compound & space group & functional & cell volume (hexagonal axes) [Å³] & number of formula units Z \\
\hline
Sb2Se3 & R3m & rev-vdW-DF2 & 413.7 & 3 \\